Simulation summary

Q: What does r2SCAN+rVV10 with dielectric-dependent hybrid r2SCAN band edges give for I-42d CdSnAs2(100) on F-43m ZnTe(100), fit 2 (remark: not checked against measurements)?
A: The valence band offset of CdSnAs₂ with respect to ZnTe is 0.61 eV and the conduction band offset of CdSnAs₂ with respect to ZnTe is -1.50 eV.

Q: What does r²SCAN give for Sc₂Rh₄InGa [P4/mmm, no. 123]?
A: The ε2 at 3 eV excluding the intraband (Drude) term is 12 and the ε2 at 5 eV excluding the intraband (Drude) term is 13.

Q: What does r²SCAN give for SrMg₂Cu₄ [I4/mcm, no. 140]?
A: The bulk modulus K is 54 GPa.

Task: estimate the MACE-MPA-0 (machine-learned potential) result for LaPdMnGe₂ [I4̄m2, no. 119] (at a pressure of 5 GPa).
Answer: lowest optical phonon frequency at Γ (imaginary shown as negative) 83.54 cm⁻¹

Task: estimate the r²SCAN result for BeSnAsP [Cc, no. 9].
Answer: bulk modulus K 73 GPa

Q: What does PET-OMat-S (machine-learned potential) give for NbPd₄ [I4/m, no. 87] (biaxially strained by -1.5% in the (001) plane, cell otherwise fixed)?
A: The lowest optical phonon frequency at Γ (imaginary shown as negative) is 135.8 cm⁻¹.

Q: What does r²SCAN give for AgGa₁₁Sn [C2/m, no. 12]?
A: The atomic volume is 19.4 A^3/atom.

Task: estimate the r²SCAN result for BaSn₂Te₃ (101̄0) [P3̄m1, no. 164] (15.9 Å slab).
Answer: surface electron affinity 3.77 eV

Q: What does r²SCAN give for ScCoIn [Pnma]?
A: The C44 is 74.2 GPa, the C55 is 42.7 GPa and the C66 is 57.3 GPa.

Q: What does r2SCAN+rVV10 give for P63/mmc TiSe(10-10) on I4/mmm Sr4As2O(001)?
A: The d_min (film–substrate) is 2.70 Å and the interface dipole is 1.55 eV.

Q: What does r2SCAN+rVV10 give for NpIBr3 [Pmma]?
A: The convex hull distance ΔE_hull is 100 meV/atom, the cohesive energy is 3.62 eV per atom and the ρ is 5.44 g/cc.

Task: estimate the HSE06 result for a defect pair of magnesium on the titanium site and niobium on the titanium site (Mg(Ti)–Nb(Ti)) in rutile (TiO₂) (remark: sensitive to the host's soft mode; shallow levels aren't counted).
Answer: minimum stable defect charge q -1 e

Task: estimate the r2SCAN+rVV10 result for Eu₃Bi₄S₉ [Pnma, no. 62].
Answer: magnetization 0.60 T and electron spin polarisation at εF 91 %

Q: What does GGA-PBEsol give for MoRh [Cmmm, no. 65] (remark: doubtful: it relaxed to a cell whose proportions differ from the given one's by over 8%)?
A: The E_f is -0.20 eV per atom.

Q: What does r2SCAN+rVV10 give for BiScTe₃ [R3m, no. 160]?
A: The lattice contribution to the c-axis thermal conductivity at 300 K from Boltzmann transport theory at the r2SCAN level is 0.97 W/(m K), the phonon mean-free-path at a normalised accumulated thermal conductivity of 0.5 at 300 K (Peierls–Boltzmann equation, r²SCAN) is 36.4 nm and the relative weight of four-phonon processes in the scattering of heat-conducting phonons at 300 K (r2SCAN Boltzmann transport) is 7.6 %.

Task: estimate the r²SCAN result for Ca2Pt2GaGe3 [Cm].
Answer: worst-axis ρ0λ 19.6 ×10⁻¹⁶ Ω m²

Task: estimate the r²SCAN result for BiCuMo₂O₈ [P1, no. 1] (remark: signs depend on the cell's orientation).
Answer: bare electronic contribution to r11 2.66 pm/V, bare electronic contribution to r23 0.46 pm/V, bare electronic contribution to r21 -1.08 pm/V, bare electronic contribution to r13 -1.01 pm/V, bare electronic contribution to r61 -2.32 pm/V and bare electronic contribution to r22 0.48 pm/V

Task: estimate the r²SCAN result for Er₂Ti₂O₇ pyrochlore.
Answer: high-frequency dielectric constant ε∞ 5.40, refractive index n 2.32, optical anisotropy Δn 0.000, optical reflectivity at photon energies below Eg 0.159 and αe 17.9 Å³ per formula unit

Task: estimate the r²SCAN result for Pt₃RhCu₂Al₆ [I4mm, no. 107] (-2% (001) biaxial strain).
Answer: lowest optical phonon frequency at Γ (imaginary shown as negative) 59.88 cm⁻¹

Task: estimate the HSE06 result for chlorine on the oxygen site (Cl(O)) in amorphous W₂₅O₇₅ (mean across sites, Fermi energy at the valence band edge, with molecular Cl₂ and molecular O₂ as reference states) (remark: this method failed its lab check; a learned potential made the glass).
Answer: formation energy of the +1 charge state -0.94 eV and formation energy of the 0 charge state 2.34 eV

Task: estimate the r²SCAN result for BaNi₂Ge₂ [C2/m, no. 12].
Answer: average net Bader charge per Ba atom 1.29 e, average net Bader charge per Ni atom -0.30 e and average net Bader charge per Ge atom -0.35 e

Q: What does r²SCAN give for Sc₂Mg₃Ru [P4/mmm, no. 123]?
A: The worst-axis ρ0λ is 16.5 ×10⁻¹⁶ Ω m².

Q: What does r²SCAN give for Tb₃OsO₇ [Cmcm, no. 63] (remark: 4f levels left out)?
A: The convex hull distance ΔE_hull is 0.0 meV/atom, the ρ is 9.11 g/cc, the non-4f contribution to the total magnetic moment is 0.00 μB per formula unit and the ΔEf with SOC is -3.056 eV per atom.

Task: estimate the r²SCAN result for ScMgPd₄Ga₂ [R3̄m, no. 166].
Answer: number of electrons in occupied 3d states per Sc atom 1.7, normalized first moment of the occupied Sc 3d projected density of states about EF -2.98 eV, number of electrons in occupied 4d states per Pd atom 9.4, normalized first moment of the occupied Pd 4d projected density of states about EF -3.55 eV, number of electrons in occupied 4s states per Ga atom 1.2 and normalized first moment of the occupied Ga 4s projected density of states about EF -7.06 eV

Q: What does r²SCAN give for Ag2InAsS4 [P1]?
A: The static dielectric constant ε0 is 18.3.

Q: What does r2SCAN+U give for NaCoScCl₆ [P3̄1c, no. 163]?
A: The average cobalt spin moment with its induced spin polarisation included is 3 Bohr magnetons.

Q: What does r²SCAN give for the (311) surface of AgInS2 [Fd-3m] (remark: may be polar)?
A: The surface energy γ is 0.59 J/m^2.

Q: What does r²SCAN give for La2AuIn7 [P4mm]?
A: The average net Bader charge per La atom is 1.48 e, the average net Bader charge per Au atom is -1.28 e and the average net Bader charge per In atom is -0.24 e.

Task: estimate the r²SCAN result for ordered LaSn₀.₂₅Si₀.₇₅ [Cm, no. 8].
Answer: B/G 1.54, vl 4.58 km s⁻¹, transverse wave speed cT 2.70 km s⁻¹, mean acoustic wave velocity 2.99 km s⁻¹, Debye characteristic temperature 295 K and minimum lattice thermal conductivity 0.61 W/(m K)

Task: estimate the r2SCAN with HSE06 band edges result for the largely disordered CrZr–a-HfO₂ interface, interfacial oxygen 4.5 nm⁻² (remark: a learned potential made the glass; doubtful).
Answer: p-type SBH 4.382 eV

Task: estimate the band alignment in G0W0 (on r2SCAN's bands) result for rhombohedral Al₄C₃ (0001) [R3̄m, no. 166].
Answer: surface IP (G0W0) 4.96 eV and surface G0W0 electron affinity 2.58 eV

Q: What does r2SCAN+D3(BJ) give for C₅H₃ClN₂O₂ [P1, no. 1]?
A: The lowest optical phonon frequency at Γ (imaginary shown as negative) is 58.96 cm⁻¹.